Simulation summary

Q: What does DFT (r2SCAN) give for La2PdPtZn (P21/m)?
A: The formation energy is -0.87 eV/atom.

Task: estimate the DFT (r2SCAN) result for AlCu2SeS2 (#9).
Answer: formation energy -0.69 eV/atom

Q: What does DFT (r2SCAN) give for Ti3CSe (#63)?
A: The formation energy is -1.02 eV/atom.

Task: estimate the r2SCAN+U result for BiMnAlO5 (Pbam).
Answer: formation energy -2.20 eV/atom

Q: What does DFT (r2SCAN) give for AlCo4FeMnSi (#123)?
A: The formation energy is -0.43 eV/atom.

Task: estimate the r2SCAN+rVV10 result for C24H34Cl4N2O4Ti (#2).
Answer: formation energy -0.34 eV/atom

Q: What does r2SCAN+rVV10 give for DySmTl2S4 (#10)?
A: The formation energy is -1.72 eV/atom.

Task: estimate the DFT (r2SCAN) result for Al4Ga2Sc3 (#12).
Answer: formation energy -0.55 eV/atom